{"compound": "Fr1 Rb1 S3 V1", "space_group": "C2/m", "method": "r²SCAN+rVV10", "zz component of the Fr electric-field-gradient tensor in its principal axis system [×10²¹ V/m²]": 4.37, "EFG asymmetry (Fr)": 0.10, "zz component of the Rb electric-field-gradient tensor in its principal axis system [×10²¹ V/m²]": -2.13, "EFG asymmetry (Rb)": 0.62, "abs(C_Q) for Rb [MHz]": 6.89, "highest NQR transition frequency for Rb [MHz]": 3.66}
{"compound": "CuMg2GaS4", "space_group": "I-42m", "method": "DFT (r2SCAN)", "stiffness coefficient c11 [GPa]": 89.3, "stiffness coefficient c12 [GPa]": 59.6, "stiffness coefficient c13 [GPa]": 59.0, "stiffness coefficient c33 [GPa]": 96.1, "stiffness coefficient c44 [GPa]": 34.9, "stiffness coefficient c66 [GPa]": 42.1}